When the (112) surface of D022 TiAl3 in I4/mmm is calculated with r2SCAN meta-GGA (remark: on (112), next to Ti), the r2SCAN E_act for H2_ads dissociation is 0.26 eV, the transition-state (TS) energy for H2 splitting at the r2SCAN level is -0.30 eV and the adsorption energy ΔE_ads of H2 dissociated into neighboring fragments, calculated with r2SCAN is -1.08 eV.